Calculated properties

- Sc3Cu2Ga4 (C2/m): r2SCAN reflectance at 450 nm 43 %, reflectance at 550 nm 46 %, reflectance at 633 nm 54 %, reflectance at 650 nm 55 %
- TaNb2Ge6 (C222): r2SCAN reflectance at 450 nm 56 %, reflectance at 550 nm 58 %, reflectance at 633 nm 58 %, reflectance at 650 nm 57 %
- HfPtAu (P4/mmm): r2SCAN reflectance at 450 nm 47 %, reflectance at 550 nm 39 %, reflectance at 633 nm 36 %, reflectance at 650 nm 36 %
- ScPd2Bi (Fm-3m): r2SCAN reflectance at 450 nm 38 %, reflectance at 550 nm 46 %, reflectance at 633 nm 59 %, reflectance at 650 nm 61 %
- TaNb2Ru5B2 (P4/mbm): r2SCAN reflectance at 450 nm 57 %, reflectance at 550 nm 58 %, reflectance at 633 nm 56 %, reflectance at 650 nm 56 %
- Rh2IrO6 (Pnnm): r2SCAN reflectance at 450 nm 30 %, reflectance at 550 nm 26 %, reflectance at 633 nm 28 %, reflectance at 650 nm 28 %
- Zr4NiAu (P4/mcc): r2SCAN reflectance at 450 nm 53 %, reflectance at 550 nm 60 %, reflectance at 633 nm 64 %, reflectance at 650 nm 65 %
- Co5Rh (Cmmm): r2SCAN reflectance at 450 nm 62 %, reflectance at 550 nm 65 %, reflectance at 633 nm 64 %, reflectance at 650 nm 64 %
- Hf2Ni3Ag (P4mm): r2SCAN reflectance at 450 nm 47 %, reflectance at 550 nm 41 %, reflectance at 633 nm 41 %, reflectance at 650 nm 41 %
- BaLa2Ga6 (P6/mmm): r2SCAN reflectance at 450 nm 47 %, reflectance at 550 nm 43 %, reflectance at 633 nm 38 %, reflectance at 650 nm 39 %
- KPdF6 (R-3m): r2SCAN reflectance at 450 nm 8 %, reflectance at 550 nm 4 %, reflectance at 633 nm 10 %, reflectance at 650 nm 10 %
- Ce2Tc3Cu (C2/m): r2SCAN reflectance at 450 nm 64 %, reflectance at 550 nm 63 %, reflectance at 633 nm 65 %, reflectance at 650 nm 65 %
- BaAg6Sn4 (P-6m2): r2SCAN reflectance at 450 nm 55 %, reflectance at 550 nm 60 %, reflectance at 633 nm 67 %, reflectance at 650 nm 69 %
- Y2Cu2Sn (Immm): r2SCAN reflectance at 450 nm 43 %, reflectance at 550 nm 49 %, reflectance at 633 nm 59 %, reflectance at 650 nm 59 %
- Y6In5Al (Cmmm): r2SCAN reflectance at 450 nm 63 %, reflectance at 550 nm 60 %, reflectance at 633 nm 61 %, reflectance at 650 nm 61 %
- CaCu4Ga (P-6m2): r2SCAN reflectance at 450 nm 53 %, reflectance at 550 nm 62 %, reflectance at 633 nm 73 %, reflectance at 650 nm 76 %
- SrAg4Ga2 (Cmmm): r2SCAN reflectance at 450 nm 62 %, reflectance at 550 nm 63 %, reflectance at 633 nm 66 %, reflectance at 650 nm 67 %
- CaMg15 (P-6m2): r2SCAN reflectance at 450 nm 88 %, reflectance at 550 nm 89 %, reflectance at 633 nm 90 %, reflectance at 650 nm 90 %
- Pd5GaSi (P4/mmm): r2SCAN reflectance at 450 nm 60 %, reflectance at 550 nm 64 %, reflectance at 633 nm 62 %, reflectance at 650 nm 61 %
- Nb8Sn2Ge (C2/m): r2SCAN reflectance at 450 nm 52 %, reflectance at 550 nm 55 %, reflectance at 633 nm 57 %, reflectance at 650 nm 57 %
- Sc2HfGa6 (P6/mmm): r2SCAN reflectance at 450 nm 55 %, reflectance at 550 nm 53 %, reflectance at 633 nm 51 %, reflectance at 650 nm 52 %
- FeCo5 (P-62m): r2SCAN reflectance at 450 nm 68 %, reflectance at 550 nm 65 %, reflectance at 633 nm 62 %, reflectance at 650 nm 61 %
- BaAu4Zn6 (P-6m2): r2SCAN reflectance at 450 nm 73 %, reflectance at 550 nm 77 %, reflectance at 633 nm 78 %, reflectance at 650 nm 78 %
- Ca2Ru2Ga2C (C2/m): r2SCAN reflectance at 450 nm 49 %, reflectance at 550 nm 47 %, reflectance at 633 nm 49 %, reflectance at 650 nm 50 %